First-principles data

[r²SCAN+U+rVV10] V2MoO7 (No. 99): largest atomic moment = 0.68 μB, magnetisation = 0.00 T, lead of parallel spins over the best other order = -26 meV per magnetic atom
[r2SCAN] Sr2MgSi2O7 (P21/c): distance to the next valence band = 0.01 eV
[LC-ωPBE] RbKNaP (P63mc): volume = 31.3 Å³/atom
[r2SCAN] La3Ir (No. 62): vibrational free energy (50 K) = 12 meV/atom, vibrational free energy (100 K) = 1 meV/atom, vibrational free energy (200 K) = -36 meV/atom, vibrational free energy (298 K) = -85 meV/atom, vibrational free energy (600 K) = -279 meV/atom, vibrational free energy (1000 K) = -598 meV/atom
[HSE06] CuC2O2N2H10Cl2 (No. 2): electronic permittivity = 2.86, refractive index = 1.69, birefringence = 0.114, reflectance below the gap = 0.066, electronic polarisability = 15.9 Å³ per formula unit
[r²SCAN+rVV10 with HSE06 band edges] Re(10-10)/MgTe2O5(010) interface (remark: this method failed a lab check: a barrier's change between two metals on one substrate): electron barrier = 2.15 eV, hole barrier = 1.12 eV
[r2SCAN] monoclinic ZrO2, (Ge_Zr + N_O) complex (remark: the host may rearrange around Ge_Zr–N_O(+7); Ge_Zr–N_O(+7) may not be converged; Ge_Zr–N_O(+5) has rearranged away from the named sites): transition level above valence band (+7/+5) = -0.44 eV
[PBEsol+DMFT] NiSnCl6 (R-3): largest lasting moment of a d shell in the paramagnet = 1.863 μB, largest instantaneous moment of a d shell = 1.903 μB
[r2SCAN] Sc2CrZrS6 (No. 146): magnetisation = 0.23 T, spin polarisation at Fermi level = 100 %
[r2SCAN] TlYBi2O6 (No. 146): energy of formation = -1.76 eV/atom
[r²SCAN+rVV10] In2Se5 (No. 12): layer electron affinity = 4.25 eV, layer thickness between outermost nuclei = 3.59 Å, layer strain when freed = 0.0 %, layer spacing in the crystal = 6.26 Å, shortest contact between layers = 3.74 Å
[r²SCAN+rVV10] Ba2Ca2Bi3 (No. 12): mean Bader basin volume (Ba) = 31.8 Å³, mean Bader basin volume (Ca) = 17.3 Å³, mean Bader basin volume (Bi) = 61.0 Å³
[r2SCAN] BeMoTe (No. 63): bulk modulus = 48 GPa
[r²SCAN shifted to the HSE06 gap with spin–orbit coupling] PbMg3(CO3)4 (R32): onset of direct absorption at 1 per μm = 5.25 eV, calculated onset above band gap = 0.01 eV, onset of direct absorption at 10 per μm = 5.49 eV, direct absorption at 589 nm = 0.00 per μm, efficiency of an ideal solar cell 0.5 μm thick by direct absorption = 0.0 %
[PBEsol] AgAuCu2Sn8 (No. 139): lowest optical phonon at the zone centre (negative if imaginary) = 47.22 cm⁻¹
[HSE06 with spin–orbit coupling] CuAlTeSe (I212121): undoped Seebeck coefficient (900 K) = -542 μV/K
[r²SCAN with spin–orbit coupling] GaSnO(BO3) (No. 62), electrons: Seebeck coefficient at 900 K (doping 1e+18 per cm³) = -762 μV/K, Seebeck coefficient at 900 K (doping 1e+19 per cm³) = -564 μV/K, Seebeck coefficient at 900 K (doping 1e+20 per cm³) = -365 μV/K, Seebeck coefficient at 900 K (doping 1e+21 per cm³) = -166 μV/K
[r2SCAN] NaAlH4 (I41/a): field gradient Vzz (Na) = -0.066 ×10²¹ V/m², field gradient's asymmetry (Na) = 0.00, quadrupole coupling size (Na) = 0.167 MHz, highest NQR line (Na) = 0.084 MHz, field gradient Vzz (Al) = 0.94 ×10²¹ V/m², field gradient's asymmetry (Al) = 0.00
[r2SCAN] M′-type NdTaO4: density = 8.13 g/cm³, energy above competing phases = -67 meV/atom
[r2SCAN] WCo (P63/mmc): sizes of spin moments (with spin-orbit coupling, Co) = 0.73 μB
[r²SCAN+rVV10] SrMg2As2 (No. 164): mean Bader charge (Sr) = 1.44 e, mean Bader charge (Mg) = 1.59 e, mean Bader charge (As) = -2.31 e
[r2SCAN] Sr3Zn4Ga2 (No. 12): log moment slope with log volume = 1.05, hydrostatic bulk modulus = 42.2 GPa
[r2SCAN] LaFeSi (No. 129): field gradient Vzz (Si) = 0.95 ×10²¹ V/m², field gradient's asymmetry (Si) = 0.10
[r2SCAN] MgInAlGeAs4 (No. 82): calculated band gap = 0.84 eV
[r2SCAN] beta-SrCN2 (R-3m): bulk modulus = 62 GPa
[r2SCAN] Rb2SrPu2O7 (I4/mmm): distance to the next valence band of its spin = 0.00 eV
[r2SCAN] RbK2ZnH5 (I4/mcm): energy above hull = 0.0 meV/atom, cohesive energy = 2.05 eV/atom, density = 2.41 g/cm³
[G₀W₀@r²SCAN] Ni3PtGa4 (No. 146): lifetime of electrons at 2 eV by G0W0 = 10.9 fs, inelastic mean free path of electrons at 2 eV by G0W0 = 5.0 nm, inelastic mean free path of electrons at 5 eV by G0W0 = 2.9 nm, lifetime of holes at 2 eV by G0W0 = 4.0 fs, inelastic mean free path of holes at 2 eV by G0W0 = 0.3 nm
[r²SCAN+U] Np2O(PO4)2 (Cmce): energy above hull = 0.0 meV/atom, density = 5.59 g/cm³
[r2SCAN] EuCu2 (No. 74): plasma frequency = 3.66 eV, rms Fermi velocity = 4.37 ×10⁵ m/s, resistivity times mean free path = 18.0 ×10⁻¹⁶ Ω m², lowest plasma frequency = 3.40 eV, highest plasma frequency = 4.04 eV, resistivity times mean free path along best axis = 15.1 ×10⁻¹⁶ Ω m²
[r2SCAN] FePtAl2 (No. 123): sizes of spin moments (with spin-orbit coupling, Fe) = 2.25 μB, net spin moment (with spin-orbit coupling) = 2.01 μB per formula unit
[r2SCAN] Ho6Co2Al (No. 71), (101) facet, outermost layer Co, subsurface Ho: work function = 3.32 eV